At the r²SCAN+rVV10 level, AgAlP2S6 (C2) shows a theoretical minimum direct band gap of 2.49 eV.
According to HSE06 hybrid DFT, La4O4Se2S (Amm2) has a theoretical minimum direct band gap of 2.53 eV and a bandgap calculated with spin–orbit coupling (SOC) of 2.49 eV.
According to DFT-LDA, calcium carbide (CaC2) (I4/mmm) has a theoretical minimum direct band gap of 2.04 eV.
At the HSE06 hybrid DFT level, difluorobenzene (C6H4F2) (P21/c) shows a theoretical minimum direct band gap of 5.13 eV and a bandgap calculated with spin–orbit coupling (SOC) of 5.01 eV.
According to r²SCAN+rVV10, Nb3TeI7 (P63mc) has a theoretical minimum direct band gap of 0.68 eV and a bandgap calculated with spin–orbit coupling (SOC) of 0.61 eV.
At the HSE06 hybrid DFT level, DyAgTe2 (P-421m) (remark: 4f levels left out) shows a theoretical minimum direct band gap of 1.47 eV and a bandgap calculated with spin–orbit coupling (SOC) of 1.38 eV.
At the HSE06 hybrid DFT level, EuMgCdAs2 (P3m1) shows a theoretical minimum direct band gap of 0.85 eV.
At the HSE06 hybrid DFT level, Rb3MgCd2Cl9 (P-3m1) shows a theoretical minimum direct band gap of 4.17 eV and a bandgap calculated with spin–orbit coupling (SOC) of 4.11 eV.
According to HSE06 hybrid DFT, Cs2KNpO4 (P2/m) has a theoretical minimum direct band gap of 2.92 eV.
At the HSE06 hybrid DFT level, B6O (R-3m) shows a theoretical minimum direct band gap of 2.80 eV.
According to HSE06 hybrid DFT, C16H19OP (Pc) has a theoretical minimum direct band gap of 5.06 eV and a bandgap calculated with spin–orbit coupling (SOC) of 4.97 eV.
According to HSE06 hybrid DFT, strontium lutetium oxide (SrLu2O4) (Pnma) has a theoretical minimum direct band gap of 5.30 eV, a bandgap calculated with spin–orbit coupling (SOC) of 5.28 eV and a theoretical lowest direct bandgap including spin-orbit interaction of 5.28 eV.
At the HSE06 hybrid DFT level, C12H14MgN4O10 (P-1) shows a theoretical minimum direct band gap of 4.85 eV and a bandgap calculated with spin–orbit coupling (SOC) of 4.69 eV.
According to HSE06 hybrid DFT, Ba2UCmO6 (Fm-3m) has a theoretical minimum direct band gap of 3.89 eV.
According to HSE06 hybrid DFT, C18H12CoN2S2 (P21/c) has a theoretical minimum direct band gap of 2.05 eV.
At the HSE06 hybrid DFT level, Tl3Sc(AsO4)2 (P-3m1) shows a theoretical minimum direct band gap of 4.34 eV, a bandgap calculated with spin–orbit coupling (SOC) of 4.14 eV and a theoretical lowest direct bandgap including spin-orbit interaction of 4.18 eV.
At the HSE06 hybrid DFT level, LiCo(CO3)2 (R-3) shows a theoretical minimum direct band gap of 4.32 eV and a bandgap calculated with spin–orbit coupling (SOC) of 4.23 eV.
At the HSE06 hybrid DFT level, FeCmO3 (Pnma) shows a theoretical minimum direct band gap of 3.66 eV and a bandgap calculated with spin–orbit coupling (SOC) of 3.23 eV.
In the lab, BaMoO4 (I41/a) shows an optical gap of 4.3 eV (scheelite, powder, solid-state synthesis at 900 C, crystallite size 154 nm, UV-Vis absorption) and a density of 4.975 g/cm³ (scheelite). At the HSE06 hybrid DFT level, scheelite-type BaMoO4 (I41/a) shows a theoretical minimum direct band gap of 5.73 eV, a ρ of 4.88 g/cm^3 and an E_compound − E_competing phases of -145 meV/atom.
According to HSE06 hybrid DFT, Rb4Ca3H10 (I4/mmm) has a theoretical minimum direct band gap of 4.30 eV and a bandgap calculated with spin–orbit coupling (SOC) of 4.30 eV.
At the HSE06 hybrid DFT level, calcium metavanadate (CaV2O6) (Pmn21) shows a theoretical minimum direct band gap of 2.24 eV, a ρ of 3.37 g/cm^3 and an E_compound − E_competing phases of 144 meV/atom.
According to r2SCAN meta-GGA, Sm2Zn(SO4)2(TeO3)2 (P-1) (remark: 4f levels left out) has a theoretical minimum direct band gap of 4.82 eV, a bandgap calculated with spin–orbit coupling (SOC) of 4.56 eV and a theoretical lowest direct bandgap including spin-orbit interaction of 4.78 eV.
At the HSE06 hybrid DFT level, Cs3Rb3MnCl8 (R-3m) shows a theoretical minimum direct band gap of 4.77 eV.
According to HSE06 hybrid DFT, AcGeRuO6 (P-31c) has a theoretical minimum direct band gap of 2.65 eV.